Simulation summary

Compound	Symmetry	Case	Theory	Remark	Result
Y6AgZn3	P21/m, no. 11	-	r²SCAN	-	per-atom electron population of the occupied Y(4d) states 2.3; DOS-weighted average of E − EF over occupied Y 4d states -1.39 eV; per-atom electron population of the occupied Ag(4d) states 9.7; DOS-weighted average of E − EF over occupied Ag 4d states -5.26 eV; per-atom electron population of the occupied Zn(3d) states 9.9; DOS-weighted average of E − EF over occupied Zn 3d states -7.16 eV
amorphous HfO2-Al2O3 (molar ratio 71.8:28.2)	-	-	r2SCAN+rVV10	a learned potential made the glass; this method failed its lab check; its conductivities tend to be low	diffuson thermal conductivity (Allen-Feldman) at room temperature 0.904 W/m-K; thermal diffusivity α at room temperature 0.351 mm²/s
LiAgGeO2	I-4, no. 82	-	r²SCAN	-	formation energy from the elements -1.28 eV atom⁻¹
largely disordered IrSr in contact with Al2O3, with 7 interfacial O atoms per nm²	-	-	r2SCAN with HSE06 band edges	a learned potential made the glass; doubtful	EF − Ev at the interface 4.877 eV
alpha-ZnP2O6	-	nitrogen incorporated on the oxygen sublattice (N_{O}), site 8f at 0.15 0.49 0.46	HSE06	further charges may be stable	charge-state transition level (0/-) referenced to the VBM 2.34 eV; charge-state transition level (0/-) under the CBM 4.74 eV
Rh5Zn6Ga	Immm, no. 71	-	r²SCAN	-	ħω_p (intraband, unscreened) 4.26 eV; lowest of the three principal unscreened plasma energies 3.53 eV; energy of the lowest plasmon mode 14.65 eV; negative of the ratio of the real to the imaginary part of the permittivity at 633 nm 0.21; solar-weighted absorptance of an optically thick sample 41 %; daylight transmission at 10 nm thickness 24 %
BaHSeI	P63mc, no. 186	on the lattice of BaHSI	HSE06	-	theoretical lowest direct band-gap energy E_dir 4.394 eV
CuAgIrBr6	R3, no. 146	+2.4% biaxial strain in the (0001) plane	HSE06+D3(BJ)	-	maximum site-projected spin moment 0.340 μB